DFT results

PBEsol predicts that HfZrMo2 (space group Fm-3m) has a unit cell volume of 285.2 Å³, a number of formula units Z of 4 and a volume per atom of 17.83 Å³.

r²SCAN gives Ba2TmTaO6 (space group I4/m) a cell volume of 296.0 Å³, a number of atoms in the cell of 20 and a volume per atom of 14.80 Å³.

PBEsol gives ZrHfSiO6 (space group P2, monoclinic) a unit cell volume of 185.6 Å³ and a number of formula units Z of 1.

MACE-MPA-0 (machine-learned potential) predicts that L12 MnNi3 (space group Pm-3m, cubic) has a unit cell volume (4 atoms) of 45.77 Å³ and a volume per atom of 11.44 Å³.

AM05 predicts that LaTaO4 (space group P-4m2, tetragonal) has a unit-cell volume (6 atoms) of 74.20 Å³.

r²SCAN predicts that Na4Br3I (space group I-42m) has a unit cell volume of 593.8 Å³, a number of atoms in the cell of 16 and a volume per atom of 37.11 Å³.

non-SCC DFTB (tight binding) gives SiC (space group P6_3mc, hexagonal) a unit-cell volume (32 atoms) of 337.4 Å³ and a volume per atom of 10.54 Å³.

r²SCAN predicts that CeOs2Si2 (space group I4/mmm, tetragonal) has a unit cell volume of 172.4 Å³ and a number of formula units Z of 2.

HSE06+D3 predicts that Al2GeSe4 (space group R-3m) has a unit-cell volume (hexagonal axes) of 496.9 Å³ and a number of formula units Z of 3.

r2SCAN+rVV10 gives Ti4V2O13 (space group C2/c) a unit cell volume (76 atoms) of 781.3 Å³.

PBEsol gives La2NAs (space group P4/nmm, tetragonal) a cell volume V of 192.4 Å³, a number of formula units Z of 2 and a volume per atom of 24.05 Å³.

r²SCAN predicts that Cu2AuGe (space group P4/mmm, tetragonal) has a cell volume of 57.52 Å³ and a number of atoms in the cell of 4.